[SevenNet-l3i5 (machine-learned potential)] RuCo2Cu2Al5 [Amm2]: cell volume = 253.6 Å³, number of atoms in the cell = 20
[r2SCAN] Fe5K3O10 [Cm]: cell volume (36 atoms) = 472.3 Å³
[r2SCAN] Ti2Ni2YLa3O12 [P-1]: cell volume = 477.6 Å³, number of atoms in the cell = 40
[r2SCAN] ZnCd2CaTe4 [I-4]: cell volume (Z = 2) = 569.4 Å³
[PBEsol] ReRhCoSi [F-43m]: cell volume (16 atoms) = 204.9 Å³
[r2SCAN] Li6PdSn [Fm-3m]: cell volume = 529.3 Å³, number of formula units Z = 4
[r2SCAN] ordered PtNiSi0.5Ge1.5 [Pm]: cell volume (8 atoms) = 117.2 Å³, volume per atom = 14.65 Å³
[r2SCAN] Rh4Sb3As [Pm]: cell volume = 143.3 Å³, number of formula units Z = 1, volume per atom = 17.91 Å³
[r²SCAN+SOC] Al6Ta [I4/mmm]: cell volume (Z = 2) = 226.1 Å³
[r2SCAN] CdPb2S3 [Immm]: cell volume = 294.3 Å³, number of formula units Z = 2
[r2SCAN] CuLi2Rb3F9 [P-3m1]: cell volume = 213.3 Å³, number of formula units Z = 1
[PET-OMat-S (machine-learned potential)] TiV3O8 [P2/m]: cell volume (12 atoms) = 124.8 Å³, volume per atom = 10.40 Å³
[PET-MAD-S 1.6 (machine-learned potential)] zinc blende gallium bismuthide [F-43m]: cell volume (Z = 4) = 256.7 Å³
[r2SCAN] HgK4Sb2 [R-3m]: cell volume (hexagonal axes) = 935.5 Å³, number of atoms in the cell = 21
[PBE] BiNi2Sb [P-6m2]: cell volume = 75.26 Å³, number of atoms in the cell = 4
[PBE] thallium tungstate [I-42d]: cell volume = 695.2 Å³, number of formula units Z = 4, volume per atom = 24.83 Å³